Simulation summary

crystal & space group & functional & result \\
\hline
LiScAuIn & F-43m, cubic & DFT-LDA & unit cell volume 272.0 Å³; number of atoms in the cell 16 \\
LaAl2 & P42/mmc, tetragonal & r2SCAN meta-GGA & cell volume (Z = 4) 308.5 Å³ \\